{"formula": "Ba₅Pt₂O₉", "sg": "P321", "case": "interstitial H (Hᵢ)", "xc": "r²SCAN with HSE06 band edges", "zero phonon line (hole capture at charge 0) [eV]": 2.10, "classical barrier to nonradiative capture (hole capture at charge 0) [eV]": 0.09}
{"formula": "Zn₇P₁₀", "sg": "Fdd2", "case": "O dopant on a P site (OP), site 16b at 0.08 0.25 0.21", "xc": "r²SCAN with HSE06 band edges", "zero phonon line (hole capture at charge -1) [eV]": 1.24, "relaxation energy (hole capture at charge -1) [eV]": 0.43, "mean phonon energy (hole capture at charge -1) [meV]": 25, "lower bound on the Huang Rhys factor (hole capture at charge -1)": 17.0, "classical barrier to nonradiative capture (hole capture at charge -1) [eV]": 0.38, "emission peak if radiative (hole capture at charge -1) [eV]": 0.81}
{"formula": "Rb2CuTaSe4", "sg": "Fddd", "case": "N on Se's site", "xc": "r²SCAN+rVV10 with HSE06 band edges", "remark": "further charges may be stable", "zero phonon line (electron capture at charge 0) [eV]": 1.67, "relaxation energy (electron capture at charge 0) [eV]": 0.32, "mean phonon energy (electron capture at charge 0) [meV]": 36, "classical barrier to nonradiative capture (electron capture at charge 0) [eV]": 1.44, "emission peak if radiative (electron capture at charge 0) [eV]": 1.35, "emission width at 300 K (electron capture at charge 0) [eV]": 0.32}
{"formula": "HfGeO₄", "sg": "I4₁/a", "case": "Ge-on-Hf antisite (GeHf)", "xc": "r²SCAN with HSE06 band edges", "remark": "further charges may be stable", "zero phonon line (hole capture at charge -2) [eV]": 3.56, "relaxation energy (hole capture at charge -2) [eV]": 1.15, "mean phonon energy (hole capture at charge -2) [meV]": 54, "lower bound on the Huang Rhys factor (hole capture at charge -2)": 21.3, "classical barrier to nonradiative capture (hole capture at charge -2) [eV]": 1.27, "emission peak if radiative (hole capture at charge -2) [eV]": 2.41}
{"formula": "monoclinic Ga₂O₃", "case": "W dopant on a Ga site (WGa), site 4i at 0.34 0 0.19", "xc": "hybrid DFT (HSE06)", "zero phonon line (electron capture at charge +3) [eV]": 2.50, "relaxation energy (electron capture at charge +3) [eV]": 1.07, "mean phonon energy (electron capture at charge +3) [meV]": 82, "lower bound on the Huang Rhys factor (electron capture at charge +3)": 13.0, "classical barrier to nonradiative capture (electron capture at charge +3) [eV]": 0.48, "emission peak if radiative (electron capture at charge +3) [eV]": 1.43}
{"formula": "CdBe₂Se₃", "sg": "Fdd2", "case": "Be vacancy (VBe), site 8a at 0 0 0.5", "xc": "r²SCAN with HSE06 band edges", "remark": "further charges may be stable", "zero phonon line (electron capture at charge -1) [eV]": 2.20, "relaxation energy (electron capture at charge -1) [eV]": 0.46, "mean phonon energy (electron capture at charge -1) [meV]": 38, "lower bound on the Huang Rhys factor (electron capture at charge -1)": 12.3, "classical barrier to nonradiative capture (electron capture at charge -1) [eV]": 1.62, "emission peak if radiative (electron capture at charge -1) [eV]": 1.73}
{"formula": "ordered Hg₀.₇₅Zn₀.₂₅S", "sg": "P4̄3m", "case": "S self-interstitial (Sᵢ)", "xc": "r²SCAN+rVV10 with HSE06 band edges", "remark": "further charges may be stable", "zero phonon line (hole capture at charge +1) [eV]": 0.53, "relaxation energy (hole capture at charge +1) [eV]": 0.88}
{"formula": "Ca₅Si₂N₆", "sg": "C2/m", "case": "Si-on-N antisite (SiN), site 4i at 0.39 0 0.58", "xc": "r²SCAN with HSE06 band edges", "zero phonon line (electron capture at charge 0) [eV]": 2.04, "relaxation energy (electron capture at charge 0) [eV]": 0.54, "mean phonon energy (electron capture at charge 0) [meV]": 67, "lower bound on the Huang Rhys factor (electron capture at charge 0)": 8.1, "emission peak if radiative (electron capture at charge 0) [eV]": 1.50}
{"formula": "rutile GeO₂", "case": "Mn dopant on a Ge site (MnGe)", "xc": "r²SCAN with HSE06 band edges", "zero phonon line (hole capture at charge -1) [eV]": 3.20, "relaxation energy (hole capture at charge -1) [eV]": 0.95, "mean phonon energy (hole capture at charge -1) [meV]": 88, "lower bound on the Huang Rhys factor (hole capture at charge -1)": 10.8, "classical barrier to nonradiative capture (hole capture at charge -1) [eV]": 1.33, "emission peak if radiative (hole capture at charge -1) [eV]": 2.25}
{"formula": "Mg₅CdO₆", "sg": "C2/m", "case": "Cd vacancy (VCd)", "xc": "r²SCAN with HSE06 band edges", "remark": "further charges may be stable", "zero phonon line (electron capture at charge -1) [eV]": 3.25, "relaxation energy (electron capture at charge -1) [eV]": 1.30, "mean phonon energy (electron capture at charge -1) [meV]": 61, "lower bound on the Huang Rhys factor (electron capture at charge -1)": 21.4, "classical barrier to nonradiative capture (electron capture at charge -1) [eV]": 0.74, "emission peak if radiative (electron capture at charge -1) [eV]": 1.95}
{"formula": "Y3InO6", "sg": "R-3", "case": "Mg on Y's site", "xc": "r²SCAN with HSE06 band edges", "remark": "further charges may be stable", "zero phonon line (electron capture at charge 0) [eV]": 4.01, "relaxation energy (electron capture at charge 0) [eV]": 1.08, "mean phonon energy (electron capture at charge 0) [meV]": 48, "lower bound on the Huang Rhys factor (electron capture at charge 0)": 22.4, "classical barrier to nonradiative capture (electron capture at charge 0) [eV]": 2.00, "emission peak if radiative (electron capture at charge 0) [eV]": 2.93}
{"formula": "ZnRh₂Se₄", "sg": "Fd3̄m", "case": "Mn dopant on a Rh site (MnRh)", "xc": "r²SCAN with HSE06 band edges", "zero phonon line (electron capture at charge +1) [eV]": 0.75, "relaxation energy (electron capture at charge +1) [eV]": 0.11, "mean phonon energy (electron capture at charge +1) [meV]": 22, "emission peak if radiative (electron capture at charge +1) [eV]": 0.65}
{"formula": "KErO₂", "sg": "R3̄m", "case": "Er vacancy (VEr)", "xc": "r²SCAN with HSE06 band edges", "zero phonon line (electron capture at charge -2) [eV]": 3.37, "relaxation energy (electron capture at charge -2) [eV]": 1.13, "mean phonon energy (electron capture at charge -2) [meV]": 41, "lower bound on the Huang Rhys factor (electron capture at charge -2)": 27.7, "classical barrier to nonradiative capture (electron capture at charge -2) [eV]": 1.12, "emission peak if radiative (electron capture at charge -2) [eV]": 2.25}
{"formula": "CaGe(BO₃)₂", "sg": "R3̄", "case": "Al dopant on a Ge site (AlGe)", "xc": "r²SCAN with HSE06 band edges", "remark": "further charges may be stable", "zero phonon line (electron capture at charge 0) [eV]": 4.99, "relaxation energy (electron capture at charge 0) [eV]": 1.33, "mean phonon energy (electron capture at charge 0) [meV]": 96, "lower bound on the Huang Rhys factor (electron capture at charge 0)": 13.9, "classical barrier to nonradiative capture (electron capture at charge 0) [eV]": 2.50, "emission peak if radiative (electron capture at charge 0) [eV]": 3.65}
{"formula": "ordered Hg₀.₂₅Cd₀.₇₅Se", "sg": "P4̄3m", "case": "Se self-interstitial (Seᵢ)", "xc": "r²SCAN+rVV10 with HSE06 band edges", "zero phonon line (electron capture at charge +1) [eV]": 0.76, "relaxation energy (electron capture at charge +1) [eV]": 0.26, "mean phonon energy (electron capture at charge +1) [meV]": 20, "lower bound on the Huang Rhys factor (electron capture at charge +1)": 13.2, "classical barrier to nonradiative capture (electron capture at charge +1) [eV]": 0.23, "emission peak if radiative (electron capture at charge +1) [eV]": 0.49}
{"formula": "IrSb₂", "sg": "P2₁/c", "case": "interstitial H (Hᵢ)", "xc": "r²SCAN with HSE06 band edges", "remark": "further charges may be stable", "zero phonon line (hole capture at charge -1) [eV]": 0.55, "relaxation energy (hole capture at charge -1) [eV]": 0.14, "mean phonon energy (hole capture at charge -1) [meV]": 15, "lower bound on the Huang Rhys factor (hole capture at charge -1)": 9.5, "classical barrier to nonradiative capture (hole capture at charge -1) [eV]": 0.28, "emission peak if radiative (hole capture at charge -1) [eV]": 0.41}
{"formula": "La₃Au₃Bi₄", "sg": "I4̄3d", "case": "O dopant on a Bi site (OBi)", "xc": "r²SCAN+rVV10 with HSE06 band edges", "zero phonon line (electron capture at charge 0) [eV]": 0.50, "relaxation energy (electron capture at charge 0) [eV]": 0.08, "emission peak if radiative (electron capture at charge 0) [eV]": 0.43, "emission width at 300 K (electron capture at charge 0) [eV]": 0.15}
{"formula": "Ba₂OSe", "sg": "Pmn2₁", "case": "N dopant on a Se site (NSe)", "xc": "r²SCAN+rVV10 with HSE06 band edges", "zero phonon line (hole capture at charge -1) [eV]": 1.52, "relaxation energy (hole capture at charge -1) [eV]": 0.80, "mean phonon energy (hole capture at charge -1) [meV]": 20, "classical barrier to nonradiative capture (hole capture at charge -1) [eV]": 0.16, "emission peak if radiative (hole capture at charge -1) [eV]": 0.71, "emission width at 300 K (hole capture at charge -1) [eV]": 0.49}
{"formula": "Y5ScN6", "sg": "C2/m", "case": "Co on Sc's site", "xc": "r²SCAN with HSE06 band edges", "remark": "further charges may be stable", "zero phonon line (hole capture at charge -1) [eV]": 0.63, "relaxation energy (hole capture at charge -1) [eV]": 0.49, "mean phonon energy (hole capture at charge -1) [meV]": 38, "lower bound on the Huang Rhys factor (hole capture at charge -1)": 13.0, "classical barrier to nonradiative capture (hole capture at charge -1) [eV]": 0.01}
{"formula": "AlGaAg2O4", "sg": "P-3m1, #164", "case": "dysprosium on the silver site", "xc": "r²SCAN with HSE06 band edges", "remark": "further charges may be stable", "zero phonon line (hole capture at charge +1) [eV]": 1.99, "relaxation energy (hole capture at charge +1) [eV]": 0.27, "mean phonon energy (hole capture at charge +1) [meV]": 76, "lower bound on the Huang Rhys factor (hole capture at charge +1)": 3.6, "classical barrier to nonradiative capture (hole capture at charge +1) [eV]": 2.71, "emission peak if radiative (hole capture at charge +1) [eV]": 1.71}
{"formula": "MgTi₂O₂(PO₄)₂", "sg": "P2₁/c", "case": "Ti vacancy (VTi)", "xc": "r²SCAN with HSE06 band edges", "zero phonon line (electron capture at charge -1) [eV]": 2.54, "relaxation energy (electron capture at charge -1) [eV]": 2.50}
{"formula": "Cd4Te3S", "sg": "Pmn21", "case": "Te on Cd's site, site 2a at 0 0.83 0.46", "xc": "r²SCAN+rVV10 with HSE06 band edges", "zero phonon line (electron capture at charge +1) [eV]": 1.04, "relaxation energy (electron capture at charge +1) [eV]": 0.38, "mean phonon energy (electron capture at charge +1) [meV]": 15, "lower bound on the Huang Rhys factor (electron capture at charge +1)": 26.2, "classical barrier to nonradiative capture (electron capture at charge +1) [eV]": 0.28, "emission peak if radiative (electron capture at charge +1) [eV]": 0.66}
{"formula": "CaZrGeO₅", "sg": "P1̄", "case": "Al dopant on a Ge site (AlGe)", "xc": "r²SCAN with HSE06 band edges", "zero phonon line (electron capture at charge 0) [eV]": 4.34, "relaxation energy (electron capture at charge 0) [eV]": 1.52, "mean phonon energy (electron capture at charge 0) [meV]": 56, "lower bound on the Huang Rhys factor (electron capture at charge 0)": 27.1, "classical barrier to nonradiative capture (electron capture at charge 0) [eV]": 1.31, "emission peak if radiative (electron capture at charge 0) [eV]": 2.82}
{"formula": "CdInPS", "sg": "R3m", "case": "O dopant on a P site (OP)", "xc": "r²SCAN+rVV10 with HSE06 band edges", "zero phonon line (hole capture at charge 0) [eV]": 1.37, "relaxation energy (hole capture at charge 0) [eV]": 0.16, "mean phonon energy (hole capture at charge 0) [meV]": 28, "lower bound on the Huang Rhys factor (hole capture at charge 0)": 5.6, "classical barrier to nonradiative capture (hole capture at charge 0) [eV]": 2.35, "emission peak if radiative (hole capture at charge 0) [eV]": 1.22}
{"formula": "Sr2ZnN2", "sg": "I4/mmm", "case": "Zn vacancy", "xc": "r²SCAN with HSE06 band edges", "zero phonon line (hole capture at charge +1) [eV]": 0.91}
{"formula": "SnGeO4", "sg": "I41md", "case": "Ge on Sn's site", "xc": "r²SCAN with HSE06 band edges", "zero phonon line (electron capture at charge +1) [eV]": 2.68, "relaxation energy (electron capture at charge +1) [eV]": 1.01, "mean phonon energy (electron capture at charge +1) [meV]": 59, "lower bound on the Huang Rhys factor (electron capture at charge +1)": 17.0, "classical barrier to nonradiative capture (electron capture at charge +1) [eV]": 0.69, "emission peak if radiative (electron capture at charge +1) [eV]": 1.67}
{"formula": "Zn₂GaO₂N", "sg": "Cmc2₁", "case": "N-on-O antisite (NO)", "xc": "r²SCAN with HSE06 band edges", "zero phonon line (hole capture at charge -1) [eV]": 1.34, "relaxation energy (hole capture at charge -1) [eV]": 0.33, "mean phonon energy (hole capture at charge -1) [meV]": 49, "lower bound on the Huang Rhys factor (hole capture at charge -1)": 6.8, "classical barrier to nonradiative capture (hole capture at charge -1) [eV]": 0.76, "emission peak if radiative (hole capture at charge -1) [eV]": 1.01}
{"formula": "Te₂SO₇", "sg": "Pmn2₁", "case": "O vacancy (VO), site 2a at 0 0.06 0.91", "xc": "r²SCAN+rVV10 with HSE06 band edges", "remark": "further charges may be stable; The perfect crystal gains by a distortion that a defect or a carrier set off in another calculation, so it is probably unstable at 0 K, and these numbers are for the undistorted form", "zero phonon line (electron capture at charge +2) [eV]": 2.43, "relaxation energy (electron capture at charge +2) [eV]": 1.57, "mean phonon energy (electron capture at charge +2) [meV]": 42, "lower bound on the Huang Rhys factor (electron capture at charge +2)": 37.3, "classical barrier to nonradiative capture (electron capture at charge +2) [eV]": 0.12, "emission peak if radiative (electron capture at charge +2) [eV]": 0.87}
{"formula": "Cu2ZnSiS4", "sg": "Pc", "case": "Co on Zn's site", "xc": "r²SCAN with HSE06 band edges", "remark": "Its formation energy is below zero at every Fermi level, so either the crystal takes up this defect in bulk, or a competing phase that would limit it isn't listed", "zero phonon line (hole capture at charge -1) [eV]": 1.95, "relaxation energy (hole capture at charge -1) [eV]": 0.19, "mean phonon energy (hole capture at charge -1) [meV]": 33, "lower bound on the Huang Rhys factor (hole capture at charge -1)": 5.8, "classical barrier to nonradiative capture (hole capture at charge -1) [eV]": 4.07, "emission peak if radiative (hole capture at charge -1) [eV]": 1.76}
{"formula": "GaP", "case": "Ni dopant on a Ga site (NiGa)", "xc": "r²SCAN with HSE06 band edges", "remark": "further charges may be stable", "zero phonon line (electron capture at charge 0) [eV]": 1.60, "relaxation energy (electron capture at charge 0) [eV]": 0.22, "mean phonon energy (electron capture at charge 0) [meV]": 28, "lower bound on the Huang Rhys factor (electron capture at charge 0)": 7.7, "classical barrier to nonradiative capture (electron capture at charge 0) [eV]": 2.19, "emission peak if radiative (electron capture at charge 0) [eV]": 1.38}
{"formula": "Ca₅(BO₃)₃F", "sg": "Cm", "case": "O self-interstitial (Oᵢ)", "xc": "r²SCAN with HSE06 band edges", "zero phonon line (electron capture at charge 0) [eV]": 3.68, "relaxation energy (electron capture at charge 0) [eV]": 4.27}
{"formula": "SrCaZnP₂", "sg": "Cmc2₁", "case": "Zn vacancy (VZn)", "xc": "r²SCAN with HSE06 band edges", "remark": "further charges may be stable", "zero phonon line (electron capture at charge +2) [eV]": 0.52, "relaxation energy (electron capture at charge +2) [eV]": 0.26, "mean phonon energy (electron capture at charge +2) [meV]": 20, "lower bound on the Huang Rhys factor (electron capture at charge +2)": 12.8, "classical barrier to nonradiative capture (electron capture at charge +2) [eV]": 0.07}